First-principles data

1. In₄SSe₃Te₂ (space group R3m): rVV10 unit cell volume (hexagonal axes, 30 atoms) 833.4 Å³, volume per atom 27.78 Å³
2. chromium germanide (Cr₂Ge) (space group P31m): DFT-r2SCAN unit cell volume 131.8 Å³, number of formula units Z 3, volume per atom 14.64 Å³
3. Cu₂Ga₂SSe₃ (space group P1): PET-OMat-S+D3(BJ) (machine-learned potential) unit cell volume 333.1 Å³, number of formula units Z 2
4. Sn₄Si₂TeSe (space group P-6m2): PET-MAD-S 1.6 (machine-learned potential) cell volume V (8 atoms) 201.8 Å³
5. Ca₂Fe₂Ge₂C (space group C2/m): DFT-PBEsol cell volume V 226.5 Å³, number of atoms in the cell 14
6. Sr₃Ni₂Zn₄ intermetallic (space group C2/m): DFT-r2SCAN cell volume 412.4 Å³, number of atoms in the cell 18
7. Ga4Sb3As (space group Pmm2): DFT (LDA) unit cell volume 210.7 Å³, number of formula units Z 1
8. thallium zirconium fluoride (Tl₂ZrF₆) (space group P-3m1): DFT-r2SCAN cell volume V 154.8 Å³, number of formula units Z 1, volume per atom 17.20 Å³